Calculated properties

| compound | space group | system | method | remark | result |
|---|---|---|---|---|---|
| CrSiF6 | P-1 | (010) surface, F-terminated, with 2 F beneath | r²SCAN+U | - | surface energy per unit area 0.20 J/m2 |
| C17H16N4S | P-1 | - | r²SCAN+rVV10 | - | formation energy from the elements 0.00 eV atom⁻¹ |
| Na3HF2 | Immm | - | r²SCAN+D3(BJ)-ATM | without LO-TO splitting | maximum zone-center phonon frequency (no LO-TO splitting) 856 1/cm |
| Ga3AlP3As | Pm | - | GFN1-xTB (tight binding) | - | Hill-averaged shear modulus GH 35.58 GPa; E_Hill 90.69 GPa; ν_VRH 0.275; empirically estimated Vickers hardness 5.372 GPa; longitudinal wave velocity of the polycrystalline aggregate 5.533 km s⁻¹; polycrystalline shear wave velocity 3.085 km s⁻¹ |
| luzonite Ga3AlAs4 | P-43m | interstitial Al (Al_i) diffusion, ion charge: 3, path: the easiest | HSE06 on a learned potential's paths | - | migration energy 0.99 eV |
| C7H11N3O3 | P-1 | - | r²SCAN+rVV10 | - | average Bader volume per C atom 8.6 Å^3; average Bader volume per H atom 4.3 Å^3; average Bader volume per O atom 19.0 Å^3; average Bader volume per N atom 12.8 Å^3 |
| In2B3N3P2 | R3m | - | r²SCAN+rVV10 | - | density of states within about 0.2 eV of the Fermi energy 0.154 states/eV per atom |
| ZnSnO2 | C2/m | absolute temperature 300 K | r2SCAN | - | lattice heat conductivity 2.0 W/m-K; isotopically pure lattice thermal conductivity 2.0 W/m-K; lattice thermal conductivity of a polycrystal with 100 nm grains 1.7 W/m-K; lattice thermal diffusivity (D_lat) 0.89 mm²/s; constant-volume heat capacity 2.28 MJ/(m³ K); Cv-weighted anharmonic phonon linewidth as % of frequency 4.5 |